Task: estimate the r2SCAN with HSE06 band edges result for Al at the Sn position (AlSn) in Cu<sub>6</sub>Se<sub>8</sub>SnW in F-43m (Δμ at the growth limit of lowest defect ΔH<sub>f</sub>).
Answer: formation energy with Fermi level in mid gap -0.12 eV

Q: What does r2SCAN shifted to the HSE06 gap give for KGd(BH4)4 in P21/c?
A: The onset of direct absorption at 1 per μm is 6.00 eV, the calculated onset above band gap is 0.16 eV, the onset of direct absorption at 10 per μm is 6.76 eV, the direct absorption at 589 nm is 0.00 per μm and the efficiency of an ideal solar cell 0.5 μm thick by direct absorption is 0.0 %.

Task: estimate the DFT-r2SCAN result for PtRu in R-3m.
Answer: density of states within about 0.4 eV of the Fermi level 1.276 states/eV per atom

Task: estimate the PET-OMat-S (machine-learned potential) result for CdHfPd<sub>6</sub> in P4/mmm.
Answer: lowest optical phonon at the zone centre (negative if imaginary) 88.75 cm⁻¹

Task: estimate the r2SCAN+rVV10 with HSE06 band edges result for Li at the Zn position (LiZn) in AgCuSnTe<sub>4</sub>Zn in I-4 (Δμ at the growth limit of lowest defect ΔH<sub>f</sub>).
Answer: formation energy with Fermi level in mid gap 0.15 eV

Q: What does DFT-r2SCAN give for NRu<sub>2</sub> in Pnnm?
A: The calculated band gap is 0.00 eV.

Q: What does DFT-r2SCAN give for SrTcO3 in Pnma?
A: The mean Bader charge (Sr) is 1.63 e, the mean Bader charge (Tc) is 2.10 e and the mean Bader charge (O) is -1.24 e.

Q: What does HSE06 + SOC give for the GaAsP (P fraction 0.625)/GaAsSb (Sb fraction 0.1875) interface on a (110) GaAs substrate?
A: The electron barrier from the first layer into the second is -0.137 eV, the hole barrier from the first layer into the second is -0.512 eV, the calculated first layer's gap is 1.69 eV and the calculated second layer's gap is 1.04 eV.

Task: estimate the r2SCAN+rVV10 result for (NF<sub>4</sub>)(BF<sub>4</sub>) (tetrafluoroammonium tetrafluoroborate) in Pbcm.
Answer: nearest neighbours (N–F) 1.31 Å and nearest neighbours (B–F) 1.40 Å

Task: estimate the r2SCAN+U result for CoInO<sub>6</sub>Te in P312.
Answer: electrons per atom (filled shells, Co 3d) 7.1, band centre from the valence band top (filled shells, Co 3d) -2.09 eV, electrons per atom (filled shells, In 5s) 0.5, band centre from the valence band top (filled shells, In 5s) -5.77 eV, electrons per atom (filled shells, In 5p) 0.7 and band centre from the valence band top (filled shells, In 5p) -4.27 eV

Q: What does r2SCAN+rVV10 give for BiLa<sub>5</sub>Sb<sub>4</sub> in Immm?
A: The sunlight absorbed by an opaque piece is 61 %, the daylight through a 10 nm film is 38 %, the width of hyperbolic range is 0.00 eV and the mean interband ε2 from 800 to 2500 nm is 11.

Task: estimate the r2SCAN, from the Fermi surface result for B2 ruthenium aluminide.
Answer: mean plasma frequency 8.03 eV